monoclinic Pb5Te6 (space group C2/m, no. 12) by r2SCAN+rVV10 -> total magnetic moment 0.00 μB/formula unit
orthorhombic BiOF (space group Pbcm, no. 57) by r2SCAN+D4 -> total magnetic moment 0.00 μB/formula unit
triclinic Ag8Zn3NiSc4F28 (space group P-1, no. 2) by DFT-r2SCAN (remark: the magnetic order is undecided) -> total magnetic moment 2.00 μB/formula unit
Mg4MnTe5 (space group I-4) by r2SCAN+rVV10 -> total magnetic moment 0.00 μB/formula unit
monoclinic Sc2IrO5 (space group Cc, no. 9) by DFT-HSE06 -> total magnetic moment 0.00 μB/formula unit
cubic Mn7Ru (space group Im-3m, no. 229) by rMS-RPBEl (remark: doubtful: the cell isn't fully relaxed; another spin order may be lower) -> total magnetic moment 9.10 μB/formula unit
Sr3OI3Cl (space group P-1) by DFT-r2SCAN -> total magnetic moment 0.00 μB/formula unit
trigonal FePbTeO6 (space group P-31c, no. 163) by DFT-HSE06 (remark: another spin order may be lower) -> total magnetic moment 2.00 μB/formula unit
rhombohedral TlLu2AgSe4 (space group R-3m, no. 166) by r2SCAN+rVV10 -> total magnetic moment 0.00 μB/formula unit
monoclinic Hg2MnF6 (space group P2_1/c, no. 14) by r2SCAN+U+rVV10 -> total magnetic moment 0.00 μB/formula unit
orthorhombic RbSbF4 (space group Ama2, no. 40) by DFT-r2SCAN -> total magnetic moment 0.00 μB/formula unit
cubic Pd3In7 (space group Im-3m, no. 229) by DFT-r2SCAN -> total magnetic moment 0.00 μB/formula unit
cubic NiBe4Al (space group F-43m, no. 216) by DFT-r2SCAN -> total magnetic moment 0.00 μB/formula unit
tetragonal Mn2AgAl (space group P4/mmm, no. 123) by DFT-r2SCAN -> total magnetic moment 0.00 μB/formula unit
triclinic Be6Nb2VN9 (space group P1, no. 1) by DFT-r2SCAN -> total magnetic moment 0.00 μB/formula unit
monoclinic Ti3Ta2N4 (space group C2, no. 5) by DFT-r2SCAN -> total magnetic moment 0.00 μB/formula unit
tetragonal AcBiO4 (space group I4_1/amd, no. 141) by DFT-r2SCAN -> total magnetic moment 0.00 μB/formula unit
monoclinic AlHf3N5 (space group P2_1/m, no. 11) by DFT-r2SCAN -> total magnetic moment 0.00 μB/formula unit
orthorhombic Hf3CP (space group Cmcm, no. 63) by DFT-r2SCAN -> total magnetic moment 0.00 μB/formula unit
hexagonal Au3In2Bi (space group P6_3mc, no. 186) by DFT-r2SCAN -> total magnetic moment 0.00 μB/formula unit
YPd2Be3 (space group R-3m) by DFT-PBEsol -> total magnetic moment 0.00 μB/formula unit
L10 PtFe (space group P4/mmm, no. 123) by MS2 -> total magnetic moment 3.37 μB/formula unit
tetragonal LiBCl4 (space group I-4, no. 82) by r2SCAN+rVV10 -> total magnetic moment 0.00 μB/formula unit
triclinic Ba16Co15TiO48 (space group P-1, no. 2) by r2SCAN+U (remark: the magnetic order is undecided) -> total magnetic moment 3.00 μB/formula unit
Nb5CoZn4 (space group P4/mmm) by DFT-r2SCAN (remark: doubtful; another spin order may be lower) -> total magnetic moment 1.82 μB/formula unit
orthorhombic Cu2CoO2 (space group Cccm, no. 66) by r2SCAN+U -> total magnetic moment 0.00 μB/formula unit
tetragonal Y5PtAu4Ga30 (space group P4/m, no. 83) by DFT-r2SCAN -> total magnetic moment 0.00 μB/formula unit
tetragonal CrBrF2 (space group I4_1/amd, no. 141) by r2SCAN+U -> total magnetic moment 0.00 μB/formula unit
rhombohedral Sc2ZrTi2N5 (space group R-3m, no. 166) by DFT-PBEsol -> total magnetic moment 0.00 μB/formula unit
tetragonal MgCd3Si4P8 (space group P-4, no. 81) by HSEsol -> total magnetic moment 0.00 μB/formula unit
CaSnO3 (space group Pnma) by r2SCANh -> total magnetic moment 0.00 μB/formula unit
trigonal AlSiHSe (space group P-3m1, no. 164) by r2SCAN+rVV10 -> total magnetic moment 0.00 μB/formula unit